Formula & Space group & Functional & Volume-specific absorption cross-section σ$_{abs}$/V of a small sphere in H₂O (400–700 nm) [μm²/μm³] & Volume-specific absorption cross-section σ$_{abs}$/V of a small sphere in H₂O (700–1350 nm) [μm²/μm³] \\
\hline
Zr$_{3}$Ti$_{2}$ & C2/c & r2SCAN & 12 & 3.7 \\